Calculated properties

We ran r²SCAN on Tl₃PO₄ (P6₃) (at 300 kelvin) and found that its grain-interior phonon thermal conductivity parallel to a at 100 nm grain size is 0.43 W/mK and its intragranular κ_lat along the b axis (grain size 100 nm) is 0.43 W/mK. When Sn₃InCd₄Ag₇EuTe₁₂S₄ (P1) is calculated with r2SCAN+rVV10, the cell volume per atom is 31 Å³ per atom. When a (010) slab of Fe₂Ti₄As₃ (thickness ≈ 11 Å, indexed as {10-10} in the underlying hexagonal cell, Zr substituted for the outermost Ti) is calculated with optPBE-vdW, the net magnetic moment μ is 0.3 μ_B/atom. We ran r²SCAN on Rh₂Ca₈Ge (Cm) and found that its formation enthalpy is -0.3 eV per atom. When Sc4ZrCo5 (P4/mmm) is calculated with r²SCAN, the Sc 3d PDOS per atom integrated over occupied states is 2.0, the scandium 3d band centre (filled states only, Fermi level at zero) is -1.67 eV, the Zr 4d PDOS per atom integrated over occupied states is 3.2, the zirconium 4d band centre (filled states only, Fermi level at zero) is -2.43 eV, the Co 3d PDOS per atom integrated over occupied states is 7.9 and the cobalt 3d band centre (filled states only, Fermi level at zero) is -1.74 eV. We ran r2SCAN+rVV10 on 51B₂O₃·40BaO·9Al₂O₃ glass (remark: a learned potential made the glass) and found that its harmonic lattice specific heat CV at 500 K is 0.687 J g⁻¹ K⁻¹ and its harmonic lattice specific heat CV at 600 K is 0.734 J g⁻¹ K⁻¹. When interstitial Hf in Er2HfS5 (Pnma) (in the growth that favours it most) is calculated with r2SCAN with HSE06 band edges (remark: further charges may be stable), the ΔEf(q = +4) with the Fermi energy at the VBM is -0.94 eV, the ΔEf(q = +3) with the Fermi energy at the VBM is 0.01 eV, the ΔEf(q = +2) with the Fermi energy at the VBM is 1.18 eV and the ΔEf(q = +1) with the Fermi energy at the VBM is 2.78 eV. When AuCoTe₄ (P2/m) is calculated with r²SCAN, the average Co spin magnetic moment within the atomic sphere is 0.17 μB. We ran r²SCAN on Mg₃TeO₆ (R3) (at 300 kelvin) and found that its median phonon mean free path for heat conduction is 51 nm, its median speed of heat-carrying phonons is 4.1 km/s and its median τ of heat-carrying phonons is 12 ps. When the (100) surface of IrRh2Co4 (C2/m) (8.5 Å film) is calculated with HSE12s, the calculated energy band gap is 0.0 eV. We ran r²SCAN on Os₃UB₂ (P6/mmm) and found that its elastic constant C11 is 523 GPa, its elastic constant C12 is 200 GPa, its elastic constant C13 is 170 GPa, its elastic constant C33 is 519 GPa and its elastic constant C44 is 165 GPa. We ran r²SCAN on Rh₄Mg₄La₃ (Immm) and found that its cell volume per atom is 22 Å³ per atom. We ran r²SCAN on Rh₂SrGeSi (P4/nmm) and found that its width of the hyperbolic frequency range is 0.00 eV and its absorptive part ε2 of the interband dielectric function averaged from 800 to 2500 nm is 45. We ran HSE on a neutral Sn vacancy in Y2SnC (R-3m) (28-atom cell) and found that its near-Fermi-level density of states (DOS, window half-width ≈ 0.4 eV) is 0.286 states/eV per atom. We ran PBEsol+SOC on NiAs-type NiSb and found that its electron-phonon coupling strength is 0.28, its relative contribution of the three lowest phonon branches to λ is 41 %, its critical temperature for superconductivity is 0.00 K, its superconducting Tc from anisotropic theory is 0.00 K, its electronic heat capacity coefficient renormalised by electron-phonon coupling is 2.9 mJ/(K² mol of formula units) and its sum of the spin-up and spin-down DOS at the Fermi energy is 0.48 per eV per atom. We ran r²SCAN on V2CrB6 (P6/mmm) and found that its V magnetic moment is -0.16 μB and its Cr magnetic moment is 1.80 μB.